Computed values

r2SCAN+U run on Al2GeNiO6 (#146), along: 0 0 1 finished: σ_ideal (tension ∥ c) = 38.1 GPa, critical strain at the ideal tensile strength = 14 %